compound  space group  system  method  remark  result
orthorhombic LiNH3I  Cmc21  negative charge carriers (e⁻)  HSE06 with spin–orbit coupling  -  Seebeck coefficient at 600 K (doping 1e+18 per cm³) -461 μV/K; Seebeck coefficient at 600 K (doping 1e+19 per cm³) -267 μV/K; Seebeck coefficient at 600 K (doping 1e+20 per cm³) -102 μV/K
trigonal PtBaTeO6  P312  -  DFT-r2SCAN  signs depend on the cell's orientation  ions' part of the Pockels coefficient (r22) 0.12 pm/V; ions' part of the Pockels coefficient (r41) -0.17 pm/V
tetragonal ReCs3O4  I-42m  -  HSE06+BSE  -  binding energy of the lowest direct exciton 2.310 eV
cubic ordered Ga0.75Al0.25Sb  P-43m  vacant Al site  r2SCAN+rVV10 with HSE06 band edges  further charges may be stable  unpaired electrons (charge -1) 2; unpaired electrons (charge -2) 1; unpaired electrons (charge -3) 0.00
monoclinic ZnNa3F6  P21/c  -  DFT-r2SCAN  -  other spins edge below the valence band top 0.40 eV; other spins edge above the conduction band bottom 6.62 eV
trigonal NpNaRbBr6  P-31c  -  r2SCAN+U  -  mean Bader charge (Rb) 0.88 e; mean Bader charge (Na) 0.88 e; mean Bader charge (Np) 2.20 e; mean Bader charge (Br) -0.66 e
tetragonal La8GeSb5  I-4  121Sb nuclear gamma resonance (NGR) spectrum  r2SCAN+rVV10  -  mean isomer shift against InSb 1.26 mm/s
tetragonal InAu8  I4/mmm  -  DFT-r2SCAN  -  unscreened plasma energy of free electrons 7.88 eV; least unscreened plasma energy over polarisations 7.73 eV; plasmonic quality −ε1/ε2 at 633 nm 3.4; sunlight absorbed by an opaque piece 20 %; daylight through a 10 nm film 51 %; width of hyperbolic range 0.00 eV
orthorhombic Si2CN4  Aea2  W interstitial  DD-RSH-CAM  -  zero phonon line (electron capture at charge +1) 4.38 eV; relaxation energy (electron capture at charge +1) 1.20 eV; mean phonon energy (electron capture at charge +1) 72 meV; lower bound on the Huang Rhys factor (electron capture at charge +1) 16.6; classical barrier to nonradiative capture (electron capture at charge +1) 2.12 eV; emission peak if radiative (electron capture at charge +1) 3.19 eV
BaCu2P2S6  P-1  -  DFT-r2SCAN  -  volume 23.4 Å³ per atom
hexagonal CuTb3SiS7  P63  temperature: 300 K  DFT-r2SCAN  -  frequency below which heat is carried in 100 nm grains (50%) 45 cm-1; frequency below which heat is carried in 100 nm grains (90%) 116 cm-1
orthorhombic RuZr2  Cmcm  99Ru nuclear gamma resonance (NGR) spectrum  DFT-r2SCAN  -  isomer shift against Ru metal (Ru) -0.02 mm/s; quadrupole coupling (Ru) -0.26 mm/s; field gradient Vzz (Ru) -3.38 ×10²¹ V/m²; field gradient's asymmetry (Ru) 0.14